DFT results

Crystal, Method, Interfacial energy per unit area (γ_int) [J/m2]
NbAu2 on AlGaAs2(110), r2SCAN, 1.15